Computed values

Formula, Symmetry, Method, Magnetocrystalline anisotropy constant [MJ/m³], MAE [meV per magnetic atom]
Fe2Ca3Ge4, C2/m, r2SCAN+SOC, 0.080, 0.046